Task: estimate the DFT (r2SCAN) result for Ca3PtAl3Ge2 [P-62m].
Answer: highest phonon energy 42 meV

Q: What does DFT (r2SCAN) give for HoCuGe [P6_3mc]?
A: The highest phonon energy is 29 meV.

Q: What does DFT (r2SCAN) give for Sc2GeAs [Cmcm]?
A: The highest phonon energy is 37 meV.